Calculated properties

Formula, Symmetry, Theory, Result
Ru2WV3, "Cmmm, no. 65", r²SCAN, formation energy -0.28 eV per atom
AlNi3, "I4/mmm, no. 139", PBEsol+DMFT, largest lasting moment of a d shell in the paramagnet 0.206 μB; largest instantaneous moment of a d shell 1.012 μB; mass enhancement of the quasiparticles 1.648